* RbSrMnCl₅ [C2/c]: r2SCAN+U+rVV10 shifted to the HSE06 gap refractive index at long wavelengths 1.60, electronic permittivity 2.57, refractive index at 589 nm 1.62, birefringence at long wavelengths 0.017, birefringence at 589 nm 0.018, Abbe number 45
* Ti₂Zn [Cmcm]: DFT-r2SCAN mean Bader charge (Ti) 0.45 e, mean Bader charge (Zn) -0.90 e
* HfTiSnO₆ [P4₂nm]: DFT-r2SCAN volume 11.7 Å³ per atom
* D03 Fe₃Co: DFT-r2SCAN largest atomic moment 2.87 μB, magnetisation 2.49 T, size of the spin polarisation at Fermi level 21 %, lead of parallel spins over the best other order 289 meV per magnetic atom [experiment: Fe3Co (phase not stated): saturation magnetisation 2.504 T (298 K)]